{"compound": "Ga₂Mg₂TeS₄", "space_group": "P3̄m1", "method": "rev-vdW-DF2", "ρ_calc [g/cm^3]": 3.66, "formation energy with respect to competing phases [meV/atom]": 112, "density of states at the Fermi energy [per eV per atom]": 0.13}
{"compound": "amorphous GeSiSeS (atomic ratio Ge:Si:Se:S = 29:30:22:19)", "method": "r²SCAN+rVV10", "remark": "a learned potential made the glass", "density d [g/cm^3]": 3.52}
{"compound": "Pd₂Te", "space_group": "Pnma", "method": "DFT (r2SCAN)", "ρ_calc [g/cm^3]": 9.89, "formation energy with respect to competing phases [meV/atom]": 30, "crystal binding energy relative to isolated atoms [eV/atom]": 3.80, "density of states at the Fermi energy [per eV per atom]": 0.49}
{"compound": "Al₆Ir₇Si₈", "space_group": "Im3̄m", "method": "DFT (r2SCAN)", "ρ_calc [g/cm^3]": 9.21, "crystal binding energy relative to isolated atoms [eV/atom]": 5.79, "density of states at the Fermi energy [per eV per atom]": 0.23}
{"compound": "GaN", "method": "r²SCAN+D4", "ρ_calc [g/cm^3]": 6.15, "formation energy with respect to competing phases [meV/atom]": -681, "lab value": "density 6.15 g/cm³ (wurtzite, 300 K)"}
{"compound": "NbVO4", "space_group": "C2/m", "method": "r²SCAN+U", "ρ_calc [g/cm^3]": 4.47, "formation energy with respect to competing phases [meV/atom]": 34}
{"compound": "V₁₂Ag₁₁O₃₆", "space_group": "C2", "method": "DFT (r2SCAN)", "ρ_calc [g/cm^3]": 4.60, "formation energy with respect to competing phases [meV/atom]": 16, "crystal binding energy relative to isolated atoms [eV/atom]": 5.08, "density of states at the Fermi energy [per eV per atom]": 0.21}
{"compound": "amorphous InSbTe (atomic ratio In:Sb:Te = 18:42:40)", "method": "r²SCAN+rVV10", "remark": "a learned potential made the glass", "volumetric mass density [g/cm^3]": 6.084, "Young modulus [GPa]": 29.0, "mean number of nearest neighbours": 3.07, "avg. bond length [Å]": 2.917, "energy of formation ΔE_f [eV/atom]": -0.0679}
{"compound": "LiSi₂P₃", "space_group": "Cc", "method": "r²SCAN+rVV10", "ρ_calc [g/cm^3]": 2.31, "formation energy with respect to competing phases [meV/atom]": 2, "crystal binding energy relative to isolated atoms [eV/atom]": 4.01}
{"compound": "amorphous In–Ga–W–O (20.4 at.% In, 13.6 at.% Ga, 3.8 at.% W and 62.3 at.% O)", "method": "r²SCAN+rVV10", "remark": "a learned potential made the glass", "volumetric mass density [g/cm^3]": 6.406, "Young modulus [GPa]": 104.599, "average cation coordination": 5.264, "avg. bond length [Å]": 2.044, "energy of formation ΔE_f [eV/atom]": -1.927}
{"compound": "BaTlI₃", "space_group": "Pnma", "method": "DFT (r2SCAN)", "ρ_calc [g/cm^3]": 5.33, "formation energy with respect to competing phases [meV/atom]": 4, "crystal binding energy relative to isolated atoms [eV/atom]": 3.13}
{"compound": "V₂Ba₃O₇", "space_group": "P2₁/c", "method": "DFT (r2SCAN)", "ρ_calc [g/cm^3]": 4.58, "formation energy with respect to competing phases [meV/atom]": 51, "crystal binding energy relative to isolated atoms [eV/atom]": 5.91}
{"compound": "TaLaON₂", "space_group": "Ima2", "method": "r²SCAN+rVV10", "ρ_calc [g/cm^3]": 9.19, "formation energy with respect to competing phases [meV/atom]": 42, "crystal binding energy relative to isolated atoms [eV/atom]": 7.28}
{"compound": "amorphous SbTeSeS (atomic ratio Sb:Te:Se:S = 11:39:43:7)", "method": "r²SCAN+rVV10", "remark": "a learned potential made the glass", "volumetric mass density [g/cm^3]": 5.131, "Young modulus [GPa]": 18.5, "avg. bond length [Å]": 2.631, "energy of formation ΔE_f [eV/atom]": 0.0301}
{"compound": "IrMgO₄", "space_group": "P2/c", "method": "DFT (r2SCAN)", "ρ_calc [g/cm^3]": 7.18, "formation energy with respect to competing phases [meV/atom]": 51, "crystal binding energy relative to isolated atoms [eV/atom]": 4.82}
{"compound": "Cu₂BaO₂", "space_group": "I4₁/amd", "method": "r²SCAN+U", "ρ_calc [g/cm^3]": 5.99, "formation energy with respect to competing phases [meV/atom]": -43}